Computed values

r²SCAN+rVV10 with HSE06 band edges run on film of Rh (111) on ThO₂ (111) finished: barrier height Φ_Bn = 3.01 eV
r²SCAN run on B₂Rh₅Sc₂Ti (P4/mbm, No. 127) finished: ε_2^inter(0.5 eV) = 50, ε_2^inter(0.75 eV) = 50, ε_2^inter(1 eV) = 30, ε_2^inter(1.25 eV) = 21, ε_2^inter(1.5 eV) = 18, ε_2^inter(2 eV) = 17